Calculations on monoclinic K<sub>2</sub>Mn<sub>2</sub>C<sub>12</sub>O<sub>12</sub>·2H<sub>2</sub>O in P2<sub>1</sub>/c with r2SCAN, with faces that a learned potential relaxed and DFT didn't yield a formation energy of a 5 nm nanoparticle from MLIP-relaxed slabs (no DFT relaxation) of -1.069 eV/atom.